## Nb6FePd (Pm-3)
DFT (LDA) results
volume of the conventional unit cell (Z = 1): 128.4 Å³

## LaPdCuSn2 (P2_1/m)
DFT-PBEsol results
conventional cell volume: 215.1 Å³
number of formula units Z: 2

## PbSnTe2 (R-3m)
DFT-PBEsol results
unit cell volume (hexagonal axes): 384.8 Å³
number of atoms in the cell: 12

## HfZrSn2Se8 (I-4m2)
DFT-HSE06 results
unit cell volume: 657.9 Å³
number of atoms in the cell: 24
volume per atom: 27.41 Å³

## Co4PdNi (P-6m2)
EAM (force field) results
cell volume V (6 atoms): 71.09 Å³
volume per atom: 11.85 Å³

## YRhAu2 (I4/mmm)
DFT-r2SCAN results
volume of the unit cell (8 atoms): 145.4 Å³

## Ba3Ti4V2O15 (C2)
PBE+U results
unit cell volume: 631.7 Å³
number of atoms in the cell: 48
volume per atom: 13.16 Å³

## V2InC (P6_3/mmc)
DFT-PBEsol results
unit cell volume (8 atoms): 103.7 Å³

## Y2Mn12GaGe11 (P6mm)
DFT-PBE results
unit-cell volume: 378.8 Å³
number of formula units Z: 1

## UBC (Cmcm)
DFT-PBE results
conventional cell volume (12 atoms): 142.1 Å³

## TaTiSi4 (Amm2)
PET-OMat-S (machine-learned potential) results
unit cell volume: 176.2 Å³
number of formula units Z: 2
volume per atom: 14.69 Å³

## Nb11W (Immm)
DFT-PBEsol results
unit cell volume (24 atoms): 415.9 Å³

## Mg5ScPd3Zn3 (Imm2)
HISS results
volume of the unit cell (24 atoms): 408.9 Å³

## Hf3Fe (Cmcm)
CHGNet 0.3.0 (machine-learned potential) results
remark: doubtful: it relaxed to a cell whose proportions differ from the given one's by over 8%
cell volume: 306.1 Å³
number of formula units Z: 4

## Ti6Ga2P (P-62m)
DFT-r2SCAN results
unit cell volume: 142.9 Å³
number of atoms in the cell: 9

## ZnFeO2 (Cm)
r²SCAN+U results
unit-cell volume: 96.88 Å³
number of formula units Z: 2